Simulation summary

Task: estimate the r²SCAN+rVV10 result for Sb8Se3S9 [P-1].
Answer: high-frequency edge of the phonon DOS 336 cm-1, highest Γ-point LO phonon wavenumber 336 cm-1, centroid of the phonon DOS 155 cm-1, Debye temperature from the mean phonon frequency 298 K, largest phonon band gap 0 cm-1 and vibrational zero-point energy 28.8 meV per atom

Task: estimate the r²SCAN, against HSE06's band edges result for a Mg-for-Ga substitution (Mg_Ga) in hexagonal gallium(III) sulfide.
Answer: acceptor energy level EA measured from the top of the valence band 0.94 eV and deepest defect transition level, from the nearer of the VBM and CBM 0.94 eV